First-principles data

Within DFT-PBE, Mn2VCl6 [R-3] is found to have a net magnetic moment of 7.00 μB/formula unit.
Eu$_2$H$_3$Br [P$\bar{3}$m1, no. 164] was studied in DFT-PBEsol, where its net magnetic moment equals 14.00 μB/formula unit.
TlLu$_2$AsSe$_2$ [P$\bar{3}$m1, no. 164] was studied in DFT-r2SCAN, where its net magnetic moment equals 0.00 μB/formula unit.
WVS2Te2 [P-6m2] was studied in optB86b-vdW (remark: another spin order may be lower), where its net magnetic moment equals 0.95 μB/formula unit.
GeMoO$_4$ [I4$_1$md, no. 109] was studied in r2SCAN+U, where its net magnetic moment equals 2.00 μB/formula unit.
Within DFT-r2SCAN, orthorhombic SiS2 [Ibam] is found to have a net magnetic moment of 0.00 μB/formula unit.
Within DFT-PBEsol, Co$_3$Cu$_2$AgIn$_2$ [R3m, no. 160] (remark: doubtful: the cells may be in different spin or electronic states, so their differences needn't come from the stated change; another spin order may be lower) is found to have a net magnetic moment of 0.56 μB/formula unit.
Within WC, RhCo [C2/m] (remark: another spin order may be lower) is found to have a net magnetic moment of 1.65 μB/formula unit.
Li$_2$MgHfO$_4$ [P$\bar{4}$m2, no. 115] was studied in DFT-r2SCAN, where its net magnetic moment equals 0.00 μB/formula unit.
Within r2SCAN+U, Cu$_2$Zn$_3$O$_5$ [I$\bar{4}$m2, no. 119] is found to have a net magnetic moment of 0.00 μB/formula unit.
LaPaO4 [R-3m] was studied in r2SCAN+rVV10, where its net magnetic moment equals 0.00 μB/formula unit.
P$_2$O$_5$ [Fdd2, no. 43] was studied in DFT-r2SCAN, where its net magnetic moment equals 0.00 μB/formula unit.
Within r2SCAN+rVV10, BaSrAlGe [P3m1] is found to have a net magnetic moment of 0.00 μB/formula unit.
V$_2$MoO$_6$ [C2/m, no. 12] was studied in r2SCAN+U, where its net magnetic moment equals 4.00 μB/formula unit.
CrF$_2$ [P2$_1$/c, no. 14] was studied in DFT-PBEsol (remark: other calculations of this phase find no net moment), where its net magnetic moment equals 4.00 μB/formula unit.
tetragonal FeTe [P4/nmm] was studied in DFT (LDA) (remark: other calculations of this phase find no net moment), where its net magnetic moment equals 2.29 μB/formula unit.
Within DFT-r2SCAN, ZrMnGe [P4/nmm] is found to have a net magnetic moment of 3.5 μB/formula unit.
Li4Co3AlO8 [R-3m] was studied in PBE+U, where its net magnetic moment equals 0.00 μB/formula unit.
Within SCAN, Th3P4-type Nd$_3$Te$_4$ (remark: 4f moments left out) is found to have a net magnetic moment of 0.00 μB/formula unit.
MgRu$_2$O$_5$ [Pmn2$_1$, no. 31] was studied in DFT-r2SCAN, where its net magnetic moment equals 0.00 μB/formula unit.
Within DFT-r2SCAN, AgIrVO$_6$ [P$\bar{3}$1c, no. 163] is found to have a net magnetic moment of 0.00 μB/formula unit.
Within DFT-HSE06, CuHgAlS3 [Pmm2] is found to have a net magnetic moment of 0.00 μB/formula unit.
NaLiIn$_2$Te$_4$ [I$\bar{4}$, no. 82] was studied in HSE06+D3, where its net magnetic moment equals 0.00 μB/formula unit.
wolframite-type MgMoO$_4$ was studied in DFT-r2SCAN, where its net magnetic moment equals 0.00 μB/formula unit.